r²SCAN's bands fitted to HSE06's (with spin-orbit coupling) run on HfSnTe3 (No. 70), temperature: 600, bands: hse06, carriers: holes, doping: 19 finished: bandgap of the input band structure (HSE06 with SOC) = 1.09 eV
r²SCAN run on TiCoAl5 (No. 123) (remark: metallic, and in good metals electrons carry most of the heat) finished: electronic contribution to the thermal conductivity at room temperature (Wiedemann–Franz law) = 66 W/(m K), bulk modulus divided by modulus of rigidity = 1.45, longitudinal acoustic velocity = 7.90 km s⁻¹, transverse elastic wave velocity v_t = 4.74 km s⁻¹, Debye-averaged speed of sound = 5.24 km s⁻¹, θ_D = 632 K, κ_L,min = 1.6 W/(m K)
r²SCAN run on C15 LuRh2 (Fd-3m), (100) surface, ending in half a plane of Rh over Lu finished: E_surf = 2.09 J/m^2
HSE run on Cd3ZnS3Te (No. 156) finished: volume = 26.3 Å³ per atom